Computed values

compound & space group & system & functional & result \\
\hline
KIn(SeO3)2 & Pnma & at 300 K & r²SCAN & phonon thermal conductivity (κ$_{ph}$) 1.7 W m⁻¹ K⁻¹; phonon thermal conductivity of the isotopically pure crystal 1.7 W m⁻¹ K⁻¹; κ$_{ph}$ with boundary scattering for 100 nm grains 1.4 W m⁻¹ K⁻¹; lattice thermal diffusivity 0.80 mm²/s; constant-volume volumetric heat capacity ρc_v 2.09 MJ/(m³ K); heat-capacity-weighted anharmonic linewidth-to-frequency ratio in percent 5.0 \\
BaLaBiNiO6 & P1 & at 300 K & r²SCAN+U & κ$_{L}$ along a 2.9 W m⁻¹ K⁻¹; κ$_{L}$,b 2.8 W m⁻¹ K⁻¹; κ$_{L}$ along c 3.1 W m⁻¹ K⁻¹ \\